Computed values

r²SCAN predicts that orthorhombic AlAsO₄ (Pnc2) has a cell volume V of 105.7 Å³ and a number of formula units Z of 2.
PBE+D3(BJ) gives tetragonal BrFRb₂ (P4/mbm) a volume of the conventional unit cell of 243.0 Å³ and a number of atoms in the cell of 8.
SevenNet-0 (machine-learned potential) gives hexagonal GaMgY (P-62m) a unit cell volume (9 atoms) of 205.3 Å³.
GGA-PBE predicts that zinc-blende GaSb (F-43m) has a unit cell volume of 240.1 Å³ and a number of atoms in the cell of 8.
r2SCAN+rVV10 gives La12MgNi6 (Im-3) a cell volume of 1054 Å³, a number of formula units Z of 2 and a volume per atom of 27.74 Å³.
DFT-LDA predicts that hexagonal SSc (P6₃/mmc) has a volume of the conventional unit cell (4 atoms) of 67.39 Å³ and a volume per atom of 16.85 Å³.
r2SCAN+rVV10 gives monoclinic Cs₂Se₈Si₂Zn₃ (C2) a volume of the unit cell (Z = 2) of 772.2 Å³.
r2SCAN+U predicts that orthorhombic Cu₃O₅Sr₂ (Cmmm) has a conventional cell volume (20 atoms) of 263.8 Å³.